Calculated properties

Y2Au3Ga6 (P-62m) was studied in r2SCAN, where its unscreened free-carrier plasma energy ħω_p equals 3.82 eV, its lowest principal unscreened plasma frequency equals 3.27 eV, its lowest plasmon excitation energy equals 13.85 eV, its αs (opaque sample) equals 42 %, its light transmittance τv of a 10 nm layer equals 20 % and its hyperbolic spectral bandwidth Δ(ħω) equals 0.00 eV.